Calculated properties

| Formula | Space group | System | Theory | Remark | Result | experimental value |
|---|---|---|---|---|---|---|
| Y4Ti4Ga3Ge | I4mm, No. 107 | - | DFT-r2SCAN | doubtful | V/N 22 A^3/atom | - |
| Na2BeSe2 | Ibam, No. 72 | - | r2SCAN + SOC | - | magnitude of the valence-band spin splitting 0.00 meV; VB spin-splitting coefficient α 0.00 eV Å; conduction-band spin splitting Δc 0.00 meV; coefficient α of the linear-in-k spin splitting in the conduction band 0.00 eV Å | - |
| CuZn2P2O8 | P-1, No. 2 | (001)-oriented surface, 12.3 Å film | r2SCAN+D3(BJ) | - | maximum local spin moment 0.695 Bohr magnetons | - |
| antiperovskite SnY3C | - | - | AM05 | - | calculated Eg 0.0 eV | - |
| C15H17F2NO | P-1, No. 2 | - | r2SCAN+rVV10 | - | E(VB) − E(VB−1) 0.10 eV | - |
| ZrGe2 on InAlP2(110) | - | - | r2SCAN with HSE06 band edges | this method failed a lab check: a barrier's change between two contacts on one III–V crystal; this method failed a lab check: a barrier's change between two nitrides or other such compounds on Si or Ge | electron Schottky barrier 0.838 eV; hole Schottky barrier 1.39 eV | - |
| cupric oxide | P42/mmc, No. 131 | neutral oxygen vacancy | DFT-r2SCAN | - | M_tot(with vacancy) − M_tot(pristine) 2 Bohr magnetons | - |
| calcium cyanamide | R-3m, No. 166 | silicon substitutional on nitrogen, in the growth that favours it most | r2SCAN with HSE06 band edges | further charges may be stable | formation energy with the Fermi level at midgap 5.40 eV | - |
| hexagonal zirconium monophosphide | - | (10-10)-oriented surface | DFT-r2SCAN | - | specific surface energy 1.4 J m⁻² | - |
| MnSiO3 | P21/c | Mn 2p core level, reference: ferromagnetic MnP, in space group 62 | DFT-r2SCAN | - | initial-state shift -2.00 eV | - |
| Cs2H2P2O7 | C2/c, No. 15 | - | DFT-r2SCAN | - | shear modulus G 9.9 GPa; Young's modulus E 26.2 GPa; lateral contraction ratio ν 0.32; D_calc 3.54 g cm⁻³; bulk modulus 23.9 GPa; AU 1.1 | - |
| film of C2/m Gd3BiO3(100) on P4mm BaTiO3(100) | - | - | r2SCAN+rVV10 | - | ideal work of separation (W_sep) 1.76 J m⁻²; shortest interatomic distance across the interface 1.89 Å; interfacial dipole shift -0.747 eV | - |
| NaBeAs | P63/mmc | +2% biaxial strain in the (10-10) plane, other dimensions held | DFT-r2SCAN | without LO-TO splitting | maximum zone-center phonon frequency (no LO-TO splitting) 566 cm^-1 | - |
| EuGa2O(BO3)2 | C2, No. 5 | - | DFT-r2SCAN | - | ωp 0.47 eV; square root of the mean-square Fermi velocity 1.27 ×10⁵ m/s; bulk resistivity × electron mean free path 584 ×10⁻¹⁶ Ω m²; minimum plasma energy ħω_p 0.46 eV; maximum plasma frequency 0.48 eV; product of bulk resistivity and mean free path (ρ0λ) along the optimal axis 570 ×10⁻¹⁶ Ω m² | - |
| vanadium monoselenide | P63/mmc, No. 194 | single Se ↔ V site swap, charge: 0 | DFT-r2SCAN | ends as another defect, in which an exchanged atom lies far from the site that it was given | energy cost of swapping two nearby atoms 8.61 eV | - |
| largely disordered NiTi in contact with a-HfSiO4 | - | - | r2SCAN with HSE06 band edges | a learned potential made the glass; doubtful | hole Schottky barrier 4.604 eV | - |
| cinnabar-type mercury selenide | - | -1.5% biaxial strain in the (11-20) plane | mBEEF | - | calculated direct band gap 1.123 eV | unstrained HgSe (F-43m): band gap = 0.0 eV (zero-gap material) |
| Ba4Nb3O12 | P63mc, No. 186 | - | DFT-r2SCAN | - | V/N 15 A^3/atom | - |
| BaCaZnP2 | Cmc21 | - | r2SCAN+rVV10 and r2SCAN | - | wavenumber of the most intense infrared band 250 cm^-1; absolute infrared intensity of the most intense band 808 km/mol; total infrared absorption intensity 2556 km/mol; highest infrared-active longitudinal optical mode frequency 323 cm^-1 | - |
| MgGaO(BO3) | Pnma, No. 62 | (210)-oriented surface | DFT-r2SCAN | - | VBM depth below vacuum 6.4 eV | - |
| Na7PaO6 | R3 | - | DFT-HSE06 | - | calculated smallest direct gap 4.65 eV; bandgap calculated with spin–orbit coupling (SOC) 4.16 eV; calculated smallest direct gap including spin–orbit coupling (SOC) 4.39 eV | - |
| Ca4MgF10 | I4/m, No. 87 | - | r2SCAN + SOC | - | r2SCAN+SOC band gap 7.74 eV | - |
| Ca3GdSb3 | Cc, No. 9 | - | DFT-HSE06 | - | calculated Eg 0.9 eV | - |
| Fe3Pt7 | C2/m | - | DFT-r2SCAN | - | N(EF) 0.54 per eV per atom | - |